Formula & Space group & Functional & Volume-normalised absorption cross-section of a small spherical particle in water over 400–700 nm [μm²/μm³] & Volume-normalised absorption cross-section of a small spherical particle in water over 700–1350 nm [μm²/μm³] \\
\hline
Y2AgGa2 & No. 12 & r2SCAN meta-GGA & 22 & 6.2 \\
Sc2TiRh5B2 & No. 127 & r2SCAN meta-GGA & 10 & 5.6 \\
MgPdSn & No. 62 & r2SCAN meta-GGA & 22 & 3.9 \\
PuRh2Au & No. 123 & r2SCAN meta-GGA & 8.3 & 6.1 \\
IrPdAl2 & Fm-3m & r2SCAN meta-GGA & 30 & 4.2 \\
YSc2RhIn3Ge2 & No. 38 & r2SCAN meta-GGA & 9.9 & 3.5 \\
TiFeCo2 & P4/mmm & r2SCAN meta-GGA & 8.4 & 4.0 \\
Pt6Cu5Au & Immm & r2SCAN meta-GGA & 18 & 3.6 \\
La4PdIn12 & Im-3m & r2SCAN meta-GGA & 17 & 3.4 \\
Pd7GaAs2 & No. 139 & r2SCAN meta-GGA & 18 & 4.0 \\
MnNiRhAl & No. 216 & r2SCAN meta-GGA & 18 & 7.7 \\
Pd5PtAg4 & No. 123 & r2SCAN meta-GGA & 21 & 4.5 \\
NiGeTe & P21/c & r2SCAN meta-GGA & 9.6 & 3.2 \\
TiPt5Al & No. 123 & r2SCAN meta-GGA & 7.1 & 2.2 \\
SrMg2Au & Cmcm & r2SCAN meta-GGA & 20 & 6.1 \\
La2Ag & No. 139 & r2SCAN meta-GGA & 22 & 4.9 \\
NbRh4Al5 & P4/mmm & r2SCAN meta-GGA & 17 & 5.5 \\
ZrTa3C4 & No. 139 & r2SCAN meta-GGA & 25 & 5.4 \\
Sc4AgAl3 & P4/mmm & r2SCAN meta-GGA & 17 & 4.5 \\
K3Ag2Cl6 & No. 139 & r2SCAN+rVV10 & 5.0 & 18 \\
PtCuAl3 & No. 11 & r2SCAN meta-GGA & 17 & 5.0 \\
Sr3YS4 & No. 65 & r2SCAN+rVV10 & 2.4 & 29 \\
Zr2Ti2SbAs & No. 107 & r2SCAN meta-GGA & 17 & 5.5 \\
Ga8Al3 & No. 12 & r2SCAN meta-GGA & 1.4 & 0.44 \\
SrNbRuAs2 & I-4m2 & r2SCAN meta-GGA & 14 & 6.2 \\
Sc4SiCSb & No. 63 & r2SCAN meta-GGA & 13 & 6.1 \\
Y6InGe2Te3 & No. 12 & r2SCAN+rVV10 & 15 & 8.3 \\
Sr3In3Ga8 & No. 71 & r2SCAN meta-GGA & 12 & 4.3 \\
Y3RhPt2Zn3 & No. 189 & r2SCAN meta-GGA & 20 & 5.1 \\
La6SiSb2S3 & No. 12 & r2SCAN+rVV10 & 13 & 9.5 \\
ScSnSe3 & Cmc21 & r2SCAN+rVV10 & 9.0 & 3.3 \\
La2Pt2Ag & No. 127 & r2SCAN meta-GGA & 18 & 6.4 \\